## GeSeS (I2_12_12_1)
DFT-r2SCAN results
modulus of elasticity in shear: 15 GPa
Young's modulus E: 36 GPa

## C4H4Li2O6 (Cc)
DFT-HSE06 results
high-frequency dielectric constant ε∞: 2.37
refractive index n: 1.54
optical birefringence: 0.108
normal-incidence reflectance below the band gap: 0.045
electronic polarizability: 10.7 Å³ per formula unit